Computed values

We ran r²SCAN+rVV10 shifted to the HSE06 gap on C13H11NNiO6 (space group P-1, no. 2) and found that its onset of direct absorption at 1 per μm is 4.14 eV, its calculated onset above band gap is 0.02 eV, its onset of direct absorption at 10 per μm is 4.98 eV, its direct absorption at 589 nm is 0.00 per μm and its efficiency of an ideal solar cell 0.5 μm thick by direct absorption is 0.0 %.
We ran r²SCAN shifted to the HSE06 gap on CEr2N2O2 (space group P-3m1, no. 164) (remark: 4f levels left out) and found that its onset of direct absorption at 1 per μm is 6.11 eV, its calculated onset above band gap is 0.87 eV, its onset of direct absorption at 10 per μm is 6.46 eV, its direct absorption at 589 nm is 0.00 per μm and its efficiency of an ideal solar cell 0.5 μm thick by direct absorption is 0.0 %.
We ran r²SCAN+rVV10 shifted to the HSE06 gap on AlBr3CuI (space group P1, no. 1) and found that its onset of direct absorption at 1 per μm is 4.21 eV, its calculated onset above band gap is 0.14 eV, its onset of direct absorption at 10 per μm is 5.02 eV, its direct absorption at 589 nm is 0.00 per μm and its efficiency of an ideal solar cell 0.5 μm thick by direct absorption is 0.0 %.
We ran r²SCAN+U shifted to the HSE06 gap on BeMnO6Si2 (space group C2/c, no. 15) and found that its onset of direct absorption at 1 per μm is 6.56 eV, its calculated onset above band gap is 1.48 eV, its onset of direct absorption at 10 per μm is 7.63 eV, its direct absorption at 589 nm is 0.00 per μm and its efficiency of an ideal solar cell 0.5 μm thick by direct absorption is 0.0 %.
We ran r²SCAN shifted to the HSE06 gap + SOC on lead uranate (space group Pbcm, no. 57) and found that its onset of direct absorption at 1 per μm is 3.38 eV, its calculated onset above band gap is 0.55 eV, its onset of direct absorption at 10 per μm is 4.19 eV, its direct absorption at 589 nm is 0.00 per μm and its efficiency of an ideal solar cell 0.5 μm thick by direct absorption is 2.2 %.
When BiKO12P4 (space group P21/c, no. 14) is calculated with r²SCAN shifted to the HSE06 gap, the onset of direct absorption at 1 per μm is 6.62 eV, the calculated onset above band gap is 0.08 eV, the onset of direct absorption at 10 per μm is 6.69 eV, the direct absorption at 589 nm is 0.00 per μm and the efficiency of an ideal solar cell 0.5 μm thick by direct absorption is 0.0 %.
We ran r²SCAN+rVV10 shifted to the HSE06 gap on NaPb2ICl4 (space group C2/m) and found that its onset of direct absorption at 1 per μm is 3.70 eV, its calculated onset above band gap is 0.14 eV, its onset of direct absorption at 10 per μm is 4.08 eV, its direct absorption at 589 nm is 0.00 per μm and its efficiency of an ideal solar cell 0.5 μm thick by direct absorption is 0.6 %.
When C10H24Br3HgN (space group P-1) is calculated with r²SCAN+rVV10 shifted to the HSE06 gap, the onset of direct absorption at 1 per μm is 3.98 eV, the calculated onset above band gap is 0.00 eV, the onset of direct absorption at 10 per μm is 4.21 eV, the direct absorption at 589 nm is 0.00 per μm and the efficiency of an ideal solar cell 0.5 μm thick by direct absorption is 0.0 %.
When Zn3(AsO4)2·4H2O (space group P-1) is calculated with r²SCAN shifted to the HSE06 gap, the onset of direct absorption at 1 per μm is 5.54 eV, the calculated onset above band gap is 0.34 eV, the onset of direct absorption at 10 per μm is 6.09 eV, the direct absorption at 589 nm is 0.00 per μm and the efficiency of an ideal solar cell 0.5 μm thick by direct absorption is 0.0 %.
We ran r²SCAN shifted to the HSE06 gap on Ge4O7Rb2 (space group P-3m1, no. 164) and found that its onset of direct absorption at 1 per μm is 4.65 eV, its calculated onset above band gap is 0.20 eV, its onset of direct absorption at 10 per μm is 4.76 eV, its direct absorption at 589 nm is 0.00 per μm and its efficiency of an ideal solar cell 0.5 μm thick by direct absorption is 0.0 %.
When Hf2K3NaO6 (space group C2/m, no. 12) is calculated with r²SCAN shifted to the HSE06 gap, the onset of direct absorption at 1 per μm is 6.25 eV, the calculated onset above band gap is 0.12 eV, the onset of direct absorption at 10 per μm is 6.55 eV, the direct absorption at 589 nm is 0.00 per μm and the efficiency of an ideal solar cell 0.5 μm thick by direct absorption is 0.0 %.
We ran r²SCAN shifted to the HSE06 gap on CeCuF8K2 (space group P-1, no. 2) and found that its onset of direct absorption at 1 per μm is 3.40 eV, its calculated onset above band gap is 0.20 eV, its onset of direct absorption at 10 per μm is 3.57 eV, its direct absorption at 589 nm is 0.00 per μm and its efficiency of an ideal solar cell 0.5 μm thick by direct absorption is 1.8 %.
When F8Ra2Tc (space group C2/m, no. 12) is calculated with r²SCAN shifted to the HSE06 gap, the onset of direct absorption at 1 per μm is 6.06 eV, the calculated onset above band gap is 1.74 eV, the onset of direct absorption at 10 per μm is 7.37 eV, the direct absorption at 589 nm is 0.00 per μm and the efficiency of an ideal solar cell 0.5 μm thick by direct absorption is 0.0 %.
When LiMgRhF6 (space group P42nm) is calculated with r²SCAN shifted to the HSE06 gap, the onset of direct absorption at 1 per μm is 4.71 eV, the calculated onset above band gap is 0.18 eV, the onset of direct absorption at 10 per μm is 7.73 eV, the direct absorption at 589 nm is 0.00 per μm and the efficiency of an ideal solar cell 0.5 μm thick by direct absorption is 0.0 %.
We ran r²SCAN+rVV10 shifted to the HSE06 gap on C6H6O5S (space group P21/c, no. 14) and found that its onset of direct absorption at 1 per μm is 3.98 eV, its calculated onset above band gap is 0.10 eV, its onset of direct absorption at 10 per μm is 4.14 eV, its direct absorption at 589 nm is 0.00 per μm and its efficiency of an ideal solar cell 0.5 μm thick by direct absorption is 0.0 %.
We ran r²SCAN shifted to the HSE06 gap on AsF4KO (space group P21/c, no. 14) and found that its onset of direct absorption at 1 per μm is 6.77 eV, its calculated onset above band gap is 0.38 eV, its direct absorption at 589 nm is 0.00 per μm and its efficiency of an ideal solar cell 0.5 μm thick by direct absorption is 0.0 %.
We ran r²SCAN shifted to the HSE06 gap on La2InAlO6 (space group P21/c) and found that its onset of direct absorption at 1 per μm is 5.97 eV, its calculated onset above band gap is 0.25 eV, its onset of direct absorption at 10 per μm is 6.30 eV, its direct absorption at 589 nm is 0.00 per μm and its efficiency of an ideal solar cell 0.5 μm thick by direct absorption is 0.0 %.
We ran r²SCAN shifted to the HSE06 gap on Ca2MgSe3 (space group Immm) and found that its onset of direct absorption at 1 per μm is 3.45 eV, its calculated onset above band gap is 0.22 eV, its onset of direct absorption at 10 per μm is 4.10 eV, its direct absorption at 589 nm is 0.00 per μm and its efficiency of an ideal solar cell 0.5 μm thick by direct absorption is 1.4 %.
We ran r²SCAN+rVV10 shifted to the HSE06 gap on FHfN (space group Pmmn, no. 59) and found that its onset of direct absorption at 1 per μm is 3.47 eV, its calculated onset above band gap is 0.00 eV, its onset of direct absorption at 10 per μm is 4.48 eV, its direct absorption at 589 nm is 0.00 per μm and its efficiency of an ideal solar cell 0.5 μm thick by direct absorption is 1.4 %.
We ran r²SCAN+rVV10 shifted to the HSE06 gap on Br7Cs4Np (space group C2/m, no. 12) and found that its onset of direct absorption at 1 per μm is 3.75 eV, its calculated onset above band gap is 0.26 eV, its onset of direct absorption at 10 per μm is 4.99 eV, its direct absorption at 589 nm is 0.00 per μm and its efficiency of an ideal solar cell 0.5 μm thick by direct absorption is 0.4 %.
We ran r²SCAN+rVV10 shifted to the HSE06 gap on C12H8Br2S (space group Pc, no. 7) and found that its onset of direct absorption at 1 per μm is 3.10 eV, its calculated onset above band gap is 0.02 eV, its onset of direct absorption at 10 per μm is 3.12 eV, its direct absorption at 589 nm is 0.00 per μm and its efficiency of an ideal solar cell 0.5 μm thick by direct absorption is 3.5 %.
We ran r²SCAN+U shifted to the HSE06 gap on Co3F11Li4O (space group P1, no. 1) and found that its onset of direct absorption at 1 per μm is 3.36 eV, its calculated onset above band gap is 0.01 eV, its onset of direct absorption at 10 per μm is 3.61 eV, its direct absorption at 589 nm is 0.00 per μm and its efficiency of an ideal solar cell 0.5 μm thick by direct absorption is 1.8 %.
We ran r²SCAN shifted to the HSE06 gap on CsF8LiPu2 (space group P2/m, no. 10) and found that its onset of direct absorption at 1 per μm is 3.62 eV, its calculated onset above band gap is 0.02 eV, its onset of direct absorption at 10 per μm is 6.55 eV, its direct absorption at 589 nm is 0.00 per μm and its efficiency of an ideal solar cell 0.5 μm thick by direct absorption is 0.8 %.
When ClHRb (space group P21/c, no. 14) is calculated with r²SCAN+rVV10 shifted to the HSE06 gap, the onset of direct absorption at 1 per μm is 6.65 eV, the calculated onset above band gap is 0.03 eV, the onset of direct absorption at 10 per μm is 6.88 eV, the direct absorption at 589 nm is 0.00 per μm and the efficiency of an ideal solar cell 0.5 μm thick by direct absorption is 0.0 %.